When electron carriers in IrSbTe in P2<sub>1</sub>3, no. 198 is calculated with HSE06 + spin-orbit coupling, the maximum PF/τ at 300 K with a Seebeck coefficient of at least 100 μV/K in magnitude is 3.7 ×10¹⁰ W/(m K² s) and the maximum PF/τ at 600 K with a Seebeck coefficient of at least 100 μV/K in magnitude is 18 ×10¹⁰ W/(m K² s).
When NH4CdCl3-type strontium hafnium selenide is calculated with r²SCAN+rVV10, the crystal density is 6.41 g cm⁻³, the formation energy ΔE<sub>cp</sub> relative to the most competing phases is 25 meV per atom and the cohesive energy per atom is 5.20 eV/atom.
We ran PET-OMat-S (machine-learned potential) on In<sub>4</sub>Al<sub>3</sub>N<sub>2</sub>As<sub>5</sub> in R3m, no. 160 and found that its lowest zone-centre optic mode frequency (negative when imaginary) is -36.19 cm-1.
We ran r²SCAN+rVV10 on gadolinium chloride (GdCl<sub>3</sub>) in Cmcm, no. 63 and found that its hole effective mass along the c axis is 0.55 mₑ, its hole effective mass along the a axis is 3.6 mₑ and its m*<sub>h</sub>,b is 4.1 mₑ.